Calculated properties

1. Y3Zn2Ge4 (C2/m): r²SCAN ρλ along the worst axis 44.2 ×10⁻¹⁶ Ω m²
2. Ba2ZnAl2 (Immm): r²SCAN L* value 73, CIELAB a* 3, color parameter b* 3, chroma (C*ab) 4
3. MnAl5 (P6322): r²SCAN D(EF) 0.39 per eV per atom
4. chalcopyrite MgSnP2, holes: HSE06 with spin–orbit coupling thermopower at room temperature for a doping level of 1e+18 cm⁻³ 497 uV/K, thermopower at room temperature for a doping level of 1e+19 cm⁻³ 311 uV/K, thermopower at room temperature for a doping level of 1e+20 cm⁻³ 165 uV/K, thermopower at room temperature for a doping level of 1e+21 cm⁻³ 62 uV/K
5. NiCu4Al5 (C2/m), (100) surface, no spin: r²SCAN γ_surf 1.75 J/m^2
6. ordered CsLiSe0.5Te0.5 (P4mm): r²SCAN enthalpy of formation -1.31 eV per atom
7. Nb2ZnIn (I4/mmm): r²SCAN interband part of Im ε(ω) at a photon energy of 0.5 eV 45, interband part of Im ε(ω) at a photon energy of 0.75 eV 50, interband part of Im ε(ω) at a photon energy of 1 eV 29, interband part of Im ε(ω) at a photon energy of 1.25 eV 21, interband part of Im ε(ω) at a photon energy of 1.5 eV 19, interband part of Im ε(ω) at a photon energy of 2 eV 18
8. Zr2Ta2NbRu (C2/m): r²SCAN optical reflectivity at a wavelength of 589 nm 64.44 %, index of refraction n for 589 nm light 4.014, Im(ñ) at 589 nm 4.474, index of refraction n for 193 nm light 1.340, Im(ñ) at 193 nm 2.721
9. ordered LiTa0.25Nb0.75O3 (R3), magnesium atom occupying a lithium lattice site, site 3a at 0 0 0.5, in the growth that favours it most: r²SCAN with HSE06 band edges (remark: further charges may be stable) defect formation energy of the +1 charge state for EF at the valence band edge -3.91 eV
10. C23H32N4 (P1): r²SCAN with spin–orbit coupling valence-band spin-splitting energy 0.00 meV, conduction-band spin splitting 0.00 meV
11. PbNb2GaSb2 (P-4m2): PET-OMat-S (machine-learned potential) shear modulus (VRH average) 60.10 GPa, Hill Young's modulus EH 151.3 GPa, elastic constant C11 148.1 GPa, elastic constant C12 89.81 GPa, elastic constant C13 67.29 GPa, elastic constant C33 198.2 GPa
12. Cs2LiCaCl5 (Cmc21): r²SCAN+rVV10 E_above_hull 40 meV per atom, cohesive energy Ec 3.78 eV per atom, crystallographic density Dx 2.91 g/cc